compound, space group, theory, net moment [μB/formula unit]
tetragonal MnAs2O4, "P42/mbc, tetragonal", r²SCAN+U, 0.00